DFT results

compound, space group, theory, remark, result
Nb4VC3, "P6_3/mmc, hexagonal", DFT-PBEsol, -, cell volume (Z = 2) 201.4 Å³; volume per atom 12.59 Å³
B2 PdAl, "Pm-3m, cubic", PET-MAD-S 1.6 (machine-learned potential), -, cell volume V 28.41 Å³; number of atoms in the cell 2
LaScAu4Zn2, "R-3m, rhombohedral", DFT (r2SCAN), -, unit cell volume (hexagonal axes) 478.1 Å³; number of formula units Z 3
Ca2SiGeO6, "Fm-3m, cubic", DFT-PBEsol, -, unit cell volume 390.0 Å³; number of formula units Z 4
ScZrRuCu, P4mm, vdW-DF3-opt2, -, unit cell volume 67.35 Å³; number of formula units Z 1
BaIn2, "Imma, orthorhombic", DFT (r2SCAN), -, volume of the unit cell (Z = 4) 391.3 Å³; volume per atom 32.61 Å³
Mo2Cu3Ni3, P-6m2, MACE-MPA-0 (machine-learned potential), -, volume of the conventional unit cell (Z = 1) 100.5 Å³
FeAu2Ni, "P4/mmm, tetragonal", PET-OMat-S (machine-learned potential), not the ground state, cell volume 59.14 Å³; number of formula units Z 1
ordered Sn0.0625Ge0.0625Si0.875, "P-42m, tetragonal", GFN1-xTB (tight binding), -, unit cell volume 361.8 Å³; number of atoms in the cell 16; volume per atom 22.61 Å³
SnGe2SiO8, "P-4, tetragonal", hybrid DFT (HSE06), -, unit cell volume 209.0 Å³; number of formula units Z 1
CdGa4P4S, "R3m, rhombohedral", r2SCAN+rVV10, -, "unit-cell volume (hexagonal axes, Z = 3) 627.3 Å³"
FrAgCu2Se2, "C2/m, monoclinic", r2SCAN+D3(BJ)-ATM, -, conventional cell volume 375.0 Å³; number of formula units Z 2
NiSb3, Im-3, DFT (r2SCAN), -, cell volume 775.4 Å³; number of atoms in the cell 32
DyMg7, I4/mmm, DFT (r2SCAN), -, conventional cell volume (Z = 2) 381.9 Å³
ScNi2Ge3, "I4/mmm, tetragonal", DFT (r2SCAN), -, cell volume (24 atoms) 403.2 Å³
MnFeB2, "Amm2, orthorhombic", DFT (r2SCAN), -, cell volume (Z = 2) 66.40 Å³; volume per atom 8.300 Å³
Sc4Ga3AlN8, Pm, PET-OMAD-S (machine-learned potential), -, unit cell volume 198.7 Å³; number of atoms in the cell 16
Be2VN3, "Cmc2_1, orthorhombic", HSEsol, -, unit-cell volume 202.6 Å³; number of atoms in the cell 24; volume per atom 8.440 Å³
K6NaF8, "P-31m, trigonal", DFT (r2SCAN), -, conventional cell volume (Z = 1) 271.4 Å³; volume per atom 18.09 Å³
ordered InP0.8As0.2, "R3m, rhombohedral", GFN1-xTB (tight binding), -, "volume of the conventional unit cell (hexagonal axes, 30 atoms) 806.2 Å³"
Mn2CoAs3, "P-3m1, trigonal", DFT (r2SCAN), -, volume of the conventional unit cell (Z = 2) 193.7 Å³
BaMg2Sb2, "P-3m1, trigonal", r2SCAN+rVV10, -, unit-cell volume (5 atoms) 160.7 Å³
ordered In0.5Ga0.5N, "Cm, monoclinic", DFT-PBEsol, -, unit cell volume (16 atoms) 213.2 Å³; volume per atom 13.32 Å³
La5AuSe8, "I-4, tetragonal", r2SCAN+rVV10, -, cell volume 735.0 Å³; number of atoms in the cell 28
Tl2CdZnF6, "Fm-3m, cubic", DFT (r2SCAN), -, cell volume V (40 atoms) 619.7 Å³
Ca2PdCuP2, "P-6m2, hexagonal", DFT-PBEsol, -, volume of the unit cell 112.6 Å³; number of formula units Z 1
SrSnS2, "P2_1/m, monoclinic", PET-OMat-S (machine-learned potential), -, unit cell volume 216.1 Å³; number of atoms in the cell 8; volume per atom 27.01 Å³
SrCa3Ge2O8, Amm2, MACE-MPA-0 (machine-learned potential), -, cell volume 349.2 Å³; number of atoms in the cell 28; volume per atom 12.47 Å³
Ba3Si6O9N4, "P3, trigonal", DFT (r2SCAN), -, conventional cell volume (22 atoms) 309.8 Å³
CaScHf2N4, "Imma, orthorhombic", DFT (r2SCAN), -, unit-cell volume 388.6 Å³; number of atoms in the cell 32; volume per atom 12.14 Å³
Cu2WTe4, I-42m, r2SCAN+rVV10, -, conventional cell volume (14 atoms) 389.3 Å³; volume per atom 27.81 Å³
ordered PbS0.4Te0.6, "R-3m, rhombohedral", PET-OMAD-S (machine-learned potential), -, "cell volume V (hexagonal axes, 30 atoms) 905.7 Å³"